First-principles data

BiCl3 (Pnma) by r2SCAN+D4 -> ΔHf -1.20 eV atom⁻¹; vs measured: BiCl3 (phase not stated): formation enthalpy = -379.1 kJ/mol (298 K)
CdBeSSe (P3m1) by MACE-MPA-0+D3(BJ) (machine-learned potential) -> ΔHf -0.69 eV atom⁻¹
Cs2TeAt6 (Fm-3m) by DFT-r2SCAN -> ΔHf -0.80 eV atom⁻¹
LaBi3O4Te2 (C2/m) by r2SCAN+D4 -> ΔHf -1.58 eV atom⁻¹
BeZn2S3 (P3m1) by PET-OMAD-S (machine-learned potential) -> ΔHf -0.88 eV atom⁻¹
NaSbS2 (Cc) by r2SCAN+rVV10 -> ΔHf -0.79 eV atom⁻¹
Ti2ZnB2 (P-6m2) by DFT-r2SCAN -> ΔHf -0.68 eV atom⁻¹
ZrTiGe (R3m) by DFT (LDA) -> ΔHf -0.27 eV atom⁻¹
MgGeSiO5 (C2/c) by DFT-HSE06 -> ΔHf -2.43 eV atom⁻¹
NaLu2AgO4 (P-3m1) by DFT-r2SCAN -> ΔHf -2.76 eV atom⁻¹
GeSi2O6 (Fdd2) by DFT-r2SCAN -> ΔHf -2.57 eV atom⁻¹
Na3IrH4 (I4/mmm) by DFT-r2SCAN -> ΔHf -0.32 eV atom⁻¹
Cd4OF6 (P4_2/nmc) by DFT-r2SCAN -> ΔHf -2.27 eV atom⁻¹
Th3P2N2 (R-3m) by DFT-r2SCAN -> ΔHf -1.85 eV atom⁻¹
YAg2BiSe4 (R-3m) by r2SCAN+rVV10 -> ΔHf -0.86 eV atom⁻¹
CsCr2F6 (Imma) by r2SCAN+U+rVV10 -> ΔHf -3.00 eV atom⁻¹
Cs2Pd (P6_3/mmc) by DFT-r2SCAN -> ΔHf 0.07 eV atom⁻¹
CsGeICl2 (Cm) by r2SCAN+rVV10 -> ΔHf -1.36 eV atom⁻¹
MgZrGe (I4/mmm) by DFT-PBE -> ΔHf -0.54 eV atom⁻¹
Rb3VCl5 (P6_3/mcm) by r2SCAN+rVV10 -> ΔHf -2.08 eV atom⁻¹
ZrPt2Si2 (I4/mmm) by DFT (LDA) -> ΔHf -0.87 eV atom⁻¹
FeSi (Pm-3m) by DFT-PBEsol -> ΔHf -0.62 eV atom⁻¹; vs measured: FeSi (P213): formation enthalpy = -19.2 kcal/mol (298 K, listed as formation energy)
GaSnSbO6 (P312) by DFT-HSE06 -> ΔHf -1.60 eV atom⁻¹
AgBiS2 (R-3m) by DFT-PBEsol -> ΔHf -0.26 eV atom⁻¹; vs measured: AgBiS2 (phase not stated): formation enthalpy = -118.6 kJ/mol, or -0.3073 eV/atom (298 K, EMF)